First-principles data

formula	space group	functional	distance to the next valence band of its spin [eV]
cesium rubidium rhodium fluoride (CsRbRhF₆)	P3m1	DFT (r2SCAN)	0.00